{"compound": "MgCd3Te4 (magnesium cadmium telluride)", "space_group": "Amm2", "system": "negative charge carriers (e⁻)", "method": "r2SCAN with spin–orbit coupling", "thermoelectric power at 600 K and a carrier density of 1e+18 cm⁻³ [μV/K]": -316, "thermoelectric power at 600 K and a carrier density of 1e+19 cm⁻³ [μV/K]": -141, "thermoelectric power at 600 K and a carrier density of 1e+20 cm⁻³ [μV/K]": -45}
{"compound": "calcium magnesium silicide", "space_group": "Pnma", "system": "hole transport", "method": "HSE06 with spin–orbit coupling", "thermoelectric power at 600 K and a carrier density of 1e+19 cm⁻³ [μV/K]": 247, "thermoelectric power at 600 K and a carrier density of 1e+20 cm⁻³ [μV/K]": 147, "thermoelectric power at 600 K and a carrier density of 1e+21 cm⁻³ [μV/K]": 68}
{"compound": "MgHgSe2 (magnesium mercury selenide)", "space_group": "R3m", "system": "hole transport", "method": "r2SCAN with spin–orbit coupling", "remark": "The undoped crystal's own electrons and holes change the coefficient by 10 μV/K or more up to 10¹⁸ per cm³ at 600 K and up to 10¹⁹ at 900 K, and the second set's often at heavier doping and lower temperature too. Those values, of which some even have their sign reversed, hang on the gap, and on giving electrons and holes the same relaxation time. r2SCAN usually makes a gap too narrow. HSE06 gives these bands a gap of 1.00 eV", "thermoelectric power at 600 K and a carrier density of 1e+18 cm⁻³ [μV/K]": 586, "thermoelectric power at 600 K and a carrier density of 1e+19 cm⁻³ [μV/K]": 410, "thermoelectric power at 600 K and a carrier density of 1e+20 cm⁻³ [μV/K]": 229, "thermoelectric power at 600 K and a carrier density of 1e+21 cm⁻³ [μV/K]": 90}
{"compound": "Zr2Pt2InSb (zirconium platinum indium antimonide)", "space_group": "I-42d", "system": "hole transport", "method": "r2SCAN with spin–orbit coupling", "remark": "The undoped crystal's own electrons and holes change the coefficient by 10 μV/K or more up to 10¹⁹ per cm³ at 900 K, and the second set's often at heavier doping and lower temperature too. Those values hang on the gap, and on giving electrons and holes the same relaxation time. HSE06 gives these bands a gap of 1.16 eV", "thermoelectric power at 600 K and a carrier density of 1e+18 cm⁻³ [μV/K]": 649, "thermoelectric power at 600 K and a carrier density of 1e+19 cm⁻³ [μV/K]": 452, "thermoelectric power at 600 K and a carrier density of 1e+20 cm⁻³ [μV/K]": 258, "thermoelectric power at 600 K and a carrier density of 1e+21 cm⁻³ [μV/K]": 94}
{"compound": "copper(I) dicyanamide", "space_group": "Cmcm", "system": "negative charge carriers (e⁻)", "method": "HSE06 with spin–orbit coupling", "thermoelectric power at 600 K and a carrier density of 1e+18 cm⁻³ [μV/K]": -550, "thermoelectric power at 600 K and a carrier density of 1e+19 cm⁻³ [μV/K]": -354, "thermoelectric power at 600 K and a carrier density of 1e+20 cm⁻³ [μV/K]": -171, "thermoelectric power at 600 K and a carrier density of 1e+21 cm⁻³ [μV/K]": -55}
{"compound": "Ba3Si4P6", "space_group": "P21/m", "system": "holes", "method": "HSE06 with spin–orbit coupling", "thermoelectric power at 600 K and a carrier density of 1e+18 cm⁻³ [μV/K]": 533, "thermoelectric power at 600 K and a carrier density of 1e+19 cm⁻³ [μV/K]": 339, "thermoelectric power at 600 K and a carrier density of 1e+20 cm⁻³ [μV/K]": 174, "thermoelectric power at 600 K and a carrier density of 1e+21 cm⁻³ [μV/K]": 70}
{"compound": "CdCu2SiTe2S2", "space_group": "Fmm2", "system": "hole transport", "method": "r2SCAN with spin–orbit coupling", "remark": "The undoped crystal's own electrons and holes change the coefficient by 10 μV/K or more up to 10¹⁸ per cm³ at 600 K and up to 10¹⁹ at 900 K, and the second set's often at heavier doping and lower temperature too. Those values, of which some even have their sign reversed, hang on the gap, and on giving electrons and holes the same relaxation time. r2SCAN usually makes a gap too narrow. HSE06 gives these bands a gap of 1.14 eV", "thermoelectric power at 600 K and a carrier density of 1e+18 cm⁻³ [μV/K]": 631, "thermoelectric power at 600 K and a carrier density of 1e+19 cm⁻³ [μV/K]": 477, "thermoelectric power at 600 K and a carrier density of 1e+20 cm⁻³ [μV/K]": 286, "thermoelectric power at 600 K and a carrier density of 1e+21 cm⁻³ [μV/K]": 118}
{"compound": "Li8Pb3 intermetallic", "space_group": "R-3m", "system": "hole transport", "method": "HSE06 with spin–orbit coupling", "thermoelectric power at 600 K and a carrier density of 1e+18 cm⁻³ [μV/K]": 3, "thermoelectric power at 600 K and a carrier density of 1e+19 cm⁻³ [μV/K]": 3, "thermoelectric power at 600 K and a carrier density of 1e+20 cm⁻³ [μV/K]": 3}